Calculated properties

AlCdSbTe (R3m) by r2SCAN+rVV10 with HSE06 band edges -> p type limit above valence band 0.28 eV, n type limit below conduction band 0.40 eV
Sr<sub>3</sub>As<sub>4</sub> (Fdd2) by r2SCAN+rVV10 with HSE06 band edges -> p type limit above valence band -0.40 eV, n type limit below conduction band -0.55 eV
BiO<sub>4</sub>I (Pca2<sub>1</sub>) by r2SCAN+rVV10 with HSE06 band edges -> p type limit above valence band 1.09 eV, n type limit below conduction band 1.30 eV
BaSn<sub>2</sub>O<sub>4</sub>H<sub>2</sub> (P2<sub>1</sub>/m) by r2SCAN+rVV10 with HSE06 band edges -> p type limit above valence band 0.48 eV
TeO<sub>3</sub> (R-3c) by r2SCAN with HSE06 band edges (remark: only lower bounds) -> p type limit above valence band 1.11 eV, n type limit below conduction band -2.07 eV
SnHgCu<sub>2</sub>SeS<sub>3</sub> (Cm) by r2SCAN with HSE06 band edges -> p type limit above valence band 0.18 eV, n type limit below conduction band -0.16 eV
wurtzite GaP (P6<sub>3</sub>mc) by r2SCAN with HSE06 band edges -> p type limit above valence band -0.75 eV, n type limit below conduction band -0.09 eV
magnesite (MgCO3) (R-3c) by r2SCAN with HSE06 band edges (remark: only lower bounds) -> p type limit above valence band 0.53 eV, n type limit below conduction band 1.86 eV
olivine-type SnMg<sub>2</sub>S<sub>4</sub> by r2SCAN with HSE06 band edges -> p type limit above valence band 0.93 eV, n type limit below conduction band 0.57 eV
CdHgSeS (R3m) by r2SCAN+rVV10 with HSE06 band edges -> p type limit above valence band -0.28 eV, n type limit below conduction band -0.61 eV
ordered Ga<sub>0.5</sub>Al<sub>0.5</sub>Sb (R3m) by r2SCAN+rVV10 with HSE06 band edges -> p type limit above valence band -0.70 eV, n type limit below conduction band -0.25 eV
TiMg<sub>6</sub>O<sub>8</sub> (Fm-3m) by r2SCAN with HSE06 band edges (remark: only lower bounds) -> p type limit above valence band 2.49 eV, n type limit below conduction band 0.35 eV
Nb<sub>2</sub>ZrZnO<sub>8</sub> (P2) by r2SCAN with HSE06 band edges -> p type limit above valence band 2.40 eV
RbBS<sub>3</sub> (P2<sub>1</sub>/c) by r2SCAN with HSE06 band edges (remark: only lower bounds) -> p type limit above valence band -0.28 eV
Zn<sub>4</sub>CdTe<sub>4</sub>S (Imm2) by r2SCAN+rVV10 with HSE06 band edges -> p type limit above valence band -0.54 eV, n type limit below conduction band 0.17 eV
TeSe2 (R-3m) by r2SCAN+rVV10 with HSE06 band edges -> p type limit above valence band 0.09 eV, n type limit below conduction band -0.26 eV
ZrAc<sub>2</sub>Cs<sub>2</sub>Se<sub>6</sub> (C2/m) by r2SCAN+rVV10 with HSE06 band edges -> p type limit above valence band 1.56 eV, n type limit below conduction band 0.35 eV
NiSrF<sub>6</sub> (R-3m) by r2SCAN with HSE06 band edges (remark: only lower bounds) -> p type limit above valence band 0.15 eV
CaBi2O4 (C2/m) by r2SCAN with HSE06 band edges -> p type limit above valence band 1.20 eV, n type limit below conduction band 0.14 eV
Au<sub>2</sub>BaP<sub>4</sub> (Fddd) by r2SCAN with HSE06 band edges -> p type limit above valence band -0.87 eV, n type limit below conduction band -0.47 eV